formula; space group; functional; result
KTlTe2; I222; r2SCAN+rVV10; "cell volume 1088 Å³; number of formula units Z 8"
AgAuTe; Pc; r2SCAN+rVV10; "cell volume 294.2 Å³; number of formula units Z 4; volume per atom 24.52 Å³"
IrTeI; C2/m; r2SCAN+rVV10; "cell volume (Z = 4) 335.6 Å³; volume per atom 27.97 Å³"
Ru16AlSi15; Fm-3m; r2SCAN meta-GGA; "cell volume 1586 Å³; number of formula units Z 4"
AgAu2Zn2; P4/mbm; r2SCAN meta-GGA; cell volume (10 atoms) 163.6 Å³
TaAlCo2Cu2; Imm2; r2SCAN meta-GGA; "cell volume 149.0 Å³; number of formula units Z 2; volume per atom 12.41 Å³"
NiHfSe4; P-3m1; r2SCAN+rVV10; "cell volume (Z = 1) 131.4 Å³; volume per atom 21.90 Å³"
Cs2FeSnF6; Immm; r2SCAN+U; "cell volume 362.8 Å³; number of formula units Z 2; volume per atom 18.14 Å³"